DFT (r2SCAN) gives orthorhombic Na<sub>3</sub>GdO<sub>3</sub> (Pmmm) a largest atomic magnetic moment of 6.86 Bohr magnetons, a magnetisation μ<sub>0M</sub> of 0.00 T and an energy by which FM order is favored over the best competing order of -2 meV per magnetic atom.
r2SCAN+rVV10 gives orthorhombic ZrMnBe (Imma) a largest atomic magnetic moment of 3.31 Bohr magnetons, a magnetisation μ<sub>0M</sub> of 0.00 T, an absolute value of the spin polarization at E<sub>F</sub> of 0.0 % and an energy by which FM order is favored over the best competing order of -51 meV per magnetic atom.